First-principles data

monoclinic ordered Ba0.3Sr0.6Ca0.1 in P2_1/m, No. 11; DFT-r2SCAN; m(Ca) -0.07 Bohr magnetons
Ga0.5Al0.5N/In0.125Al0.125Ga0.75N heterojunction on GaN(0001); HSE06 + spin-orbit coupling; CBO (In0.125Al0.125Ga0.75N relative to Ga0.5Al0.5N) -0.767 eV; calculated band gap E_g of Ga0.5Al0.5N 4.121 eV; calculated band gap E_g of In0.125Al0.125Ga0.75N 2.932 eV
Ca4PtIn in C2/c; DFT-r2SCAN; interband ε_2 at 3 eV 3.4; interband ε_2 at 5 eV 4.1
Ag4Al5 in P-1; DFT-r2SCAN; Ag 4d partial density of states at the Fermi level per eV per Ag atom 0.057; Al 3p partial density of states at the Fermi level per eV per Al atom 0.26